Computed values

At the r2SCAN+rVV10 with HSE06 band edges level, YGe(001)/AlN(10-10) (remark: this method failed a lab check: a barrier's change between two metals on one substrate) shows an electron Schottky barrier of 2.55 eV and a hole Schottky barrier of 3.10 eV.
According to r2SCAN, Fe$_{3}$IrAl$_{4}$ intermetallic [Pmmm] has a μ_0M_s of 0.20 T and a DOS spin polarization at E$_{F}$ of -18 %.
According to r2SCAN+rVV10, MgGa2SiAs4 [I-4] has a volume of 22.9 Å³/atom.
According to r2SCAN, RbAg$_{3}$Al$_{2}$ intermetallic [P6/mmm] has a ρ of 5.84 g/cc, an energy relative to competing phases of 131 meV per atom, an E$_{coh}$ of 2.72 eV per atom and a DOS at the Fermi level of 0.35 per eV per atom.
At the r2SCAN+rVV10 level, H$_{4}$MnPO$_{5}$F [P-1] shows an a-axis lattice constant of 5.429 Å, a lattice parameter b of 5.652 Å and a c-axis lattice parameter of 7.881 Å.
At the r2SCAN level, the (311) surface of CuFeCr$_{4}$S$_{8}$ (copper iron chromium sulfide) [F-43m] (terminated by S (out of 3 S) over Cr, 3 S, S and Cu, from the bulk band edges) shows a surface IP of 5.85 eV.
According to r2SCAN+rVV10, AlSiTe [C2/m] has an a-axis lattice constant of 6.914 Å, a lattice parameter b of 3.997 Å, a c-axis lattice parameter of 12.00 Å, a ρ of 3.728 g/cc, a mean nearest-neighbour distance of 2.498 Å and an average distance from Te to its 3 nearest neighbors of 2.644 Å.
At the r2SCAN+rVV10 level, non-crystalline Si$_{0.55}$K$_{0.3}$Na$_{0.15}$O$_{1.33}$ (remark: a learned potential made the glass; this method failed its lab check; its conductivities tend to be low) shows an AF thermal conductivity at room temperature of 0.599 W/m-K and a thermal diffusivity κ/(ρc) at room temperature of 0.335 mm²/s.
According to r2SCAN, B3 Cs1 O9 Zn4 [P2/c, no. 13] has a bulk modulus B of 72 GPa.
At the r2SCAN+rVV10 level, CdGa$_{2}$SiN$_{4}$ [Pmn2$_{1}$] (temperature: 300) shows a r2SCAN BTE lattice thermal conductivity along c at room temperature of 43.50 W/m-K.
At the r2SCAN level, CaY$_{3}$In$_{2}$ intermetallic [Pmma] shows an elastic stiffness constant C$_{44}$ of 27.0 GPa, an elastic stiffness constant C$_{55}$ of 37.1 GPa and an elastic stiffness constant C$_{66}$ of 37.3 GPa.
At the r2SCAN level, Ti3FeIr2GaAl2 [Amm2] shows a titanium 3d occupation number per atom of 2.8, a titanium 3d band centre (filled states only, Fermi level at zero) of -2.08 eV, an iron 3d occupation number per atom of 6.9, an iron 3d band centre (filled states only, Fermi level at zero) of -2.18 eV, an iridium 5d occupation number per atom of 8.0 and an iridium 5d band centre (filled states only, Fermi level at zero) of -3.25 eV.
At the r2SCAN+rVV10 level, TeSe$_{5}$ [C2] shows a ρ of 5.18 g/cc, an energy relative to competing phases of 1 meV per atom and an E$_{coh}$ of 2.67 eV per atom.
At the r2SCAN level, MnZrS$_{3}$ (manganese zirconium sulfide) [P2$_{1}$/m] shows an averaged Mn self-IFC of 73 N/m, an averaged Zr self-IFC of 185 N/m and an averaged S self-IFC of 127 N/m.
At the r2SCAN+U+rVV10 level, CsTl$_{2}$CuBr$_{5}$ (cesium thallium copper bromide) [I422] shows a theoretical band gap of 0.11 eV.
At the r2SCAN+rVV10 level, C11H10Cl2N2O4 [P-1] shows a mean atoms-in-molecules (AIM) basin volume for C of 8.6 Å^3, a mean atoms-in-molecules (AIM) basin volume for H of 5.3 Å^3, a mean atoms-in-molecules (AIM) basin volume for O of 16.7 Å^3, a mean atoms-in-molecules (AIM) basin volume for N of 12.7 Å^3 and a mean atoms-in-molecules (AIM) basin volume for Cl of 29.2 Å^3.
According to r2SCAN, LaCu$_{3}$S$_{3}$ (lanthanum copper sulfide) [R-3] has a net magnetic moment μ of 0.00 Bohr magnetons per atom.
At the r2SCAN+rVV10 level, Cmcm YGe(111) on Fm-3m LiF(100) (remark: this method failed a lab check: work of separation) shows a work of separation of 0.43 J m-2.
At the r2SCAN level, Y$_{2}$Hf$_{2}$N$_{3}$ (yttrium hafnium nitride) [C2/m] shows an E$_{f}$ of -1.67 eV per atom.
According to r2SCAN, Ba$_{2}$PtIn$_{2}$ intermetallic [C2/m] has a mean atoms-in-molecules (AIM) basin volume for Ba of 31.0 Å^3, a mean atoms-in-molecules (AIM) basin volume for Pt of 31.8 Å^3 and a mean atoms-in-molecules (AIM) basin volume for In of 35.3 Å^3.
According to r2SCAN, TaS$_{2}$ (tantalum sulfide) [P-6m2] has a DOS within ~0.4 eV of E$_{F}$ of 0.619 states/eV per atom.
At the r2SCAN level, Hf5NbPd4Al6 [Amm2] shows an average distance from Nb to its 12 nearest neighbors of 2.931 Å.
According to r2SCAN+U, PuHfF7 [P21] has a theoretical band gap of 1.94 eV.
At the r2SCAN level, Zn$_{3}$Ga intermetallic [I4/mmm] shows a theoretical band gap of 0.00 eV.